Simulation summary

r²SCAN gives a Fe interstitial defect in low-temperature Ru2Ge3 a ΔV on adding one Fe atom of 13.4 Å3 and a Fe-induced change in net cell magnetic moment (one atom added) of 2 Bohr magnetons.